Simulation summary

When Cu2Nb8O21 in C2/m is calculated with r²SCAN+SOC (remark: The undoped crystal's own electrons and holes change the coefficient by 10 μV/K or more up to 10¹⁸ per cm³ at 600 K and up to 10¹⁹ at 900 K, and the second set's often at heavier doping and lower temperature too. Those values, of which some even have their sign reversed, hang on the gap, and on giving electrons and holes the same relaxation time. r2SCAN usually makes a gap too narrow. HSE06 gives these bands a gap of 2.09 eV; The holes are so heavy that they may hop rather than move in bands, which the calculation assumes), the undoped Seebeck coefficient (best conducting, 600 K) is -856 μV/K, the undoped Seebeck coefficient (best conducting, 900 K) is -588 μV/K, the undoped Seebeck coefficient (second, 600 K) is -517 μV/K and the undoped Seebeck coefficient (third, 900 K) is -321 μV/K. We ran HSE06+SOC on PtBaSi in P2_13, No. 198 and found that its undoped Seebeck coefficient (300 K) is 7 μV/K, its undoped Seebeck coefficient (600 K) is 13 μV/K and its undoped Seebeck coefficient (900 K) is 16 μV/K. We ran r²SCAN+SOC on BiCa3As in Pmmn, No. 59 (remark: The undoped crystal's own electrons and holes change the coefficient by 10 μV/K or more up to 10¹⁹ per cm³ at 900 K, and the second set's often at heavier doping and lower temperature too. Those values, of which some even have their sign reversed, hang on the gap, and on giving electrons and holes the same relaxation time. r2SCAN usually makes a gap too narrow. HSE06 gives these bands a gap of 0.90 eV) and found that its undoped Seebeck coefficient (600 K) is -139 μV/K and its undoped Seebeck coefficient (900 K) is -161 μV/K. We ran r²SCAN+SOC on La4O4Se3 in Amm2, No. 38 and found that its undoped Seebeck coefficient (a, 900 K) is -304 μV/K, its undoped Seebeck coefficient (b, 900 K) is 147 μV/K and its undoped Seebeck coefficient (c, 900 K) is -457 μV/K. We ran r²SCAN+SOC on InSnSe3 in P-1 (remark: The undoped crystal's own electrons and holes change the coefficient by 10 μV/K or more up to 10²¹ per cm³ at 300 K, up to 10²¹ at 600 K and up to 10²¹ at 900 K, and the second set's often at heavier doping and lower temperature too. Those values, of which some even have their sign reversed, hang on the overlap, and on giving electrons and holes the same relaxation time. r2SCAN can close a real gap. HSE06 gives these bands no gap) and found that its undoped Seebeck coefficient (best conducting, 300 K) is -2 μV/K, its undoped Seebeck coefficient (best conducting, 600 K) is -3 μV/K, its undoped Seebeck coefficient (best conducting, 900 K) is -5 μV/K, its undoped Seebeck coefficient (second, 300 K) is 6 μV/K, its undoped Seebeck coefficient (second, 600 K) is 12 μV/K and its undoped Seebeck coefficient (second, 900 K) is 20 μV/K. When MgAs2 in I4_122, No. 98 is calculated with HSE06+SOC, the undoped Seebeck coefficient (900 K) is -473 μV/K. When AuAgBaSe2 in Cmme, No. 67 is calculated with HSE06+SOC, the undoped Seebeck coefficient (900 K) is -43 μV/K. When Sc2S3 in C2/m is calculated with r²SCAN+SOC, the undoped Seebeck coefficient (600 K) is -290 μV/K and the undoped Seebeck coefficient (900 K) is -198 μV/K. We ran HSE06+SOC on BiSbTe3 in R3m, No. 160 and found that its undoped Seebeck coefficient (a, 600 K) is -5 μV/K, its undoped Seebeck coefficient (c, 300 K) is 195 μV/K, its undoped Seebeck coefficient (c, 600 K) is 190 μV/K and its undoped Seebeck coefficient (c, 900 K) is 171 μV/K. We ran HSE06+SOC on Al2Sr3Ge2 in Immm, No. 71 and found that its undoped Seebeck coefficient (c, 300 K) is -10 μV/K, its undoped Seebeck coefficient (c, 600 K) is -23 μV/K and its undoped Seebeck coefficient (c, 900 K) is -39 μV/K. When Na2Se2 (sodium diselenide) in P6_3/mmc, No. 194 is calculated with HSE06+SOC, the undoped Seebeck coefficient (a, 900 K) is -452 μV/K. When Ag2GeS3 in Cmc2_1, No. 36 is calculated with r²SCAN+SOC (remark: The undoped crystal's own electrons and holes change the coefficient by 10 μV/K or more up to 10¹⁸ per cm³ at 900 K, and the second set's often at heavier doping and lower temperature too. Those values hang on the gap, and on giving electrons and holes the same relaxation time. r2SCAN usually makes a gap too narrow. HSE06 gives these bands a gap of 1.62 eV), the undoped Seebeck coefficient (a, 600 K) is -378 μV/K, the undoped Seebeck coefficient (a, 900 K) is -290 μV/K, the undoped Seebeck coefficient (b, 600 K) is -642 μV/K, the undoped Seebeck coefficient (b, 900 K) is -422 μV/K, the undoped Seebeck coefficient (c, 600 K) is -648 μV/K and the undoped Seebeck coefficient (c, 900 K) is -437 μV/K.